Computed values

| formula | symmetry | experiment | method | result |
|---|---|---|---|---|
| Al3AsSb2 | P3m1, trigonal | - | r2SCAN meta-GGA | lowest zone-center optical phonon frequency (negative if imaginary) 50.67 1/cm; mean coefficient of linear thermal expansion at T = 300 K 4.461 ppm/K; CTE perpendicular to c at 300 K 4.720 ppm/K; c-axis coefficient of thermal expansion (CTE) at 300 K 3.944 ppm/K; mode-averaged Grüneisen parameter at T = 300 K 0.591; constant-pressure heat capacity (Cp) at 300 K 135.42 J/(mol K) |
| SrMg3O4 | Cmmm, orthorhombic | - | PET-OMAD-S (machine-learned potential) | lowest zone-center optical phonon frequency (negative if imaginary) 140.2 1/cm; mean coefficient of linear thermal expansion at T = 300 K 15.67 ppm/K; mode-averaged Grüneisen parameter at T = 300 K 2.032; constant-pressure heat capacity (Cp) at 300 K 168.40 J/(mol K); entropy S at T = 298.15 K 159.84 J/(mol K) |
| SrRh2As2 | I4/mmm, tetragonal | - | DFT (PBEsol) | lowest zone-center optical phonon frequency (negative if imaginary) 99.74 1/cm; mean coefficient of linear thermal expansion at T = 300 K 11.82 ppm/K; mode-averaged Grüneisen parameter at T = 300 K 1.407; constant-pressure heat capacity (Cp) at 300 K 122.50 J/(mol K); entropy S at T = 298.15 K 187.10 J/(mol K) |
| In3AlSb4 | I-42m | - | DFT (PBEsol) | lowest zone-center optical phonon frequency (negative if imaginary) 39.46 1/cm; constant-pressure heat capacity (Cp) at 300 K 191.12 J/(mol K); entropy S at T = 298.15 K 334.56 J/(mol K) |
| stannite Cu2CdSnS4 | I-42m | - | PET-OMAD-S (machine-learned potential) | lowest zone-center optical phonon frequency (negative if imaginary) 59.04 1/cm; mean coefficient of linear thermal expansion at T = 300 K 5.568 ppm/K; mode-averaged Grüneisen parameter at T = 300 K 0.649; constant-pressure heat capacity (Cp) at 300 K 184.32 J/(mol K); entropy S at T = 298.15 K 273.68 J/(mol K) |
| Rh2Ni | Immm, orthorhombic | - | PET-OMAD-S (machine-learned potential) | lowest zone-center optical phonon frequency (negative if imaginary) 162.5 1/cm; mean coefficient of linear thermal expansion at T = 300 K 7.977 ppm/K; mode-averaged Grüneisen parameter at T = 300 K 2.002; constant-pressure heat capacity (Cp) at 300 K 70.83 J/(mol K); entropy S at T = 298.15 K 88.29 J/(mol K) |
| Ta3AlB8 | P6/mmm | - | DFT (PBEsol) | lowest zone-center optical phonon frequency (negative if imaginary) 80.75 1/cm; mean coefficient of linear thermal expansion at T = 300 K 7.408 ppm/K; mode-averaged Grüneisen parameter at T = 300 K 1.912; constant-pressure heat capacity (Cp) at 300 K 198.6 J/(mol K); entropy S at T = 298.15 K 187.8 J/(mol K) |
| Sc4PSb3 | Cmmm | - | r2SCAN meta-GGA | lowest zone-center optical phonon frequency (negative if imaginary) 82.93 1/cm; mean coefficient of linear thermal expansion at T = 300 K 11.46 ppm/K; mode-averaged Grüneisen parameter at T = 300 K 1.599; constant-pressure heat capacity (Cp) at 300 K 191.60 J/(mol K); entropy S at T = 298.15 K 261.44 J/(mol K) |
| BSi2As | I-42d, tetragonal | - | DFT (PBEsol) | lowest zone-center optical phonon frequency (negative if imaginary) 142.9 1/cm; mean coefficient of linear thermal expansion at T = 300 K 3.628 ppm/K; mode-averaged Grüneisen parameter at T = 300 K 0.632; constant-pressure heat capacity (Cp) at 300 K 74.96 J/(mol K); entropy S at T = 298.15 K 72.72 J/(mol K) |
| PbSi5 | Imm2, orthorhombic | - | PET-OMAD-S (machine-learned potential) | lowest zone-center optical phonon frequency (negative if imaginary) 72.25 1/cm; mean coefficient of linear thermal expansion at T = 300 K 0.588 ppm/K; mode-averaged Grüneisen parameter at T = 300 K 0.082; constant-pressure heat capacity (Cp) at 300 K 127.20 J/(mol K); entropy S at T = 298.15 K 160.14 J/(mol K) |
| CdInAsS | R3m, rhombohedral | - | DFT (PBEsol) | lowest zone-center optical phonon frequency (negative if imaginary) 40.98 1/cm; mean coefficient of linear thermal expansion at T = 300 K 5.760 ppm/K; mode-averaged Grüneisen parameter at T = 300 K 0.675; constant-pressure heat capacity (Cp) at 300 K 94.40 J/(mol K); entropy S at T = 298.15 K 150.48 J/(mol K) |
| GaAlN2 | P3m1 | - | PET-OMAD-S (machine-learned potential) | lowest zone-center optical phonon frequency (negative if imaginary) 173.3 1/cm; mean coefficient of linear thermal expansion at T = 300 K 3.207 ppm/K; CTE perpendicular to c at 300 K 2.543 ppm/K; c-axis coefficient of thermal expansion (CTE) at 300 K 4.534 ppm/K; mode-averaged Grüneisen parameter at T = 300 K 0.719; constant-pressure heat capacity (Cp) at 300 K 67.00 J/(mol K) |
| cubic dicalcium stannide (Ca2Sn) | Fm-3m, cubic | - | PET-OMAD-S (machine-learned potential) | lowest zone-center optical phonon frequency (negative if imaginary) 142.2 1/cm; mean coefficient of linear thermal expansion at T = 300 K 15.41 ppm/K; mode-averaged Grüneisen parameter at T = 300 K 1.381; constant-pressure heat capacity (Cp) at 300 K 73.92 J/(mol K); entropy S at T = 298.15 K 122.64 J/(mol K) |
| Ba2GaTaO6 | Fm-3m, cubic | - | PET-OMAD-S (machine-learned potential) | lowest zone-center optical phonon frequency (negative if imaginary) 122.1 1/cm; mean coefficient of linear thermal expansion at T = 300 K 9.816 ppm/K; mode-averaged Grüneisen parameter at T = 300 K 1.808; constant-pressure heat capacity (Cp) at 300 K 208.8 J/(mol K); entropy S at T = 298.15 K 231.2 J/(mol K) |
| MgAg2Te2 | P-3m1, trigonal | - | PET-OMAD-S (machine-learned potential) | lowest zone-center optical phonon frequency (negative if imaginary) 66.81 1/cm; mean coefficient of linear thermal expansion at T = 300 K 19.54 ppm/K; CTE perpendicular to c at 300 K 25.98 ppm/K; c-axis coefficient of thermal expansion (CTE) at 300 K 6.682 ppm/K; mode-averaged Grüneisen parameter at T = 300 K 1.912; constant-pressure heat capacity (Cp) at 300 K 125.85 J/(mol K) |
| W2IrRh | P4/mmm, tetragonal | - | DFT (PBEsol) | lowest zone-center optical phonon frequency (negative if imaginary) 116.3 1/cm; mean coefficient of linear thermal expansion at T = 300 K 6.087 ppm/K; CTE perpendicular to c at 300 K 5.213 ppm/K; c-axis coefficient of thermal expansion (CTE) at 300 K 7.834 ppm/K; mode-averaged Grüneisen parameter at T = 300 K 2.292; constant-pressure heat capacity (Cp) at 300 K 97.76 J/(mol K) |
| CdPbTe2 | R-3m | - | DFT (PBEsol) | lowest zone-center optical phonon frequency (negative if imaginary) 56.32 1/cm; mean coefficient of linear thermal expansion at T = 300 K 19.77 ppm/K; mode-averaged Grüneisen parameter at T = 300 K 2.194; constant-pressure heat capacity (Cp) at 300 K 102.44 J/(mol K); entropy S at T = 298.15 K 210.48 J/(mol K) |
| Pd2AgSn | Fm-3m, cubic | - | DFT (PBEsol) | lowest zone-center optical phonon frequency (negative if imaginary) 120.9 1/cm; mean coefficient of linear thermal expansion at T = 300 K 14.19 ppm/K; mode-averaged Grüneisen parameter at T = 300 K 2.671; constant-pressure heat capacity (Cp) at 300 K 101.12 J/(mol K); entropy S at T = 298.15 K 167.16 J/(mol K) |
| ordered Hg0.5Cd0.5Se0.25Te0.75 | Fmm2, orthorhombic | - | r2SCAN meta-GGA | lowest zone-center optical phonon frequency (negative if imaginary) 20.78 1/cm; mean coefficient of linear thermal expansion at T = 300 K 5.510 ppm/K; mode-averaged Grüneisen parameter at T = 300 K 0.589; constant-pressure heat capacity (Cp) at 300 K 48.92 J/(mol K); entropy S at T = 298.15 K 100.24 J/(mol K) |
| MgTe (magnesium telluride) | R3m, rhombohedral | MgTe (phase not stated): standard entropy 74.5 J/(mol K) (298 K) | DFT (PBEsol) | lowest zone-center optical phonon frequency (negative if imaginary) 33.18 1/cm; mean coefficient of linear thermal expansion at T = 300 K 4.122 ppm/K; mode-averaged Grüneisen parameter at T = 300 K 0.386; constant-pressure heat capacity (Cp) at 300 K 47.06 J/(mol K); entropy S at T = 298.15 K 77.24 J/(mol K) |
| ordered In0.75Al0.25As0.5P0.5 | Fmm2, orthorhombic | - | PET-OMAD-S (machine-learned potential) | lowest zone-center optical phonon frequency (negative if imaginary) 60.64 1/cm; mean coefficient of linear thermal expansion at T = 300 K 4.109 ppm/K; mode-averaged Grüneisen parameter at T = 300 K 0.515; constant-pressure heat capacity (Cp) at 300 K 45.74 J/(mol K); entropy S at T = 298.15 K 66.64 J/(mol K) |
| L10 VPt | - | - | PET-OMAD-S (machine-learned potential) | lowest zone-center optical phonon frequency (negative if imaginary) 176.1 1/cm; mean coefficient of linear thermal expansion at T = 300 K 7.991 ppm/K; CTE perpendicular to c at 300 K 7.181 ppm/K; c-axis coefficient of thermal expansion (CTE) at 300 K 9.612 ppm/K; mode-averaged Grüneisen parameter at T = 300 K 2.166; constant-pressure heat capacity (Cp) at 300 K 47.32 J/(mol K) |
| In3NPAs | Imm2 | - | PET-OMAD-S (machine-learned potential) | lowest zone-center optical phonon frequency (negative if imaginary) 47.22 1/cm; mean coefficient of linear thermal expansion at T = 300 K 4.668 ppm/K; mode-averaged Grüneisen parameter at T = 300 K 0.639; constant-pressure heat capacity (Cp) at 300 K 134.94 J/(mol K); entropy S at T = 298.15 K 195.18 J/(mol K) |
| ZrAuIn | F-43m, cubic | - | PET-OMAD-S (machine-learned potential) | lowest zone-center optical phonon frequency (negative if imaginary) 156.3 1/cm; mean coefficient of linear thermal expansion at T = 300 K 10.19 ppm/K; mode-averaged Grüneisen parameter at T = 300 K 1.946; constant-pressure heat capacity (Cp) at 300 K 73.32 J/(mol K); entropy S at T = 298.15 K 114.42 J/(mol K) |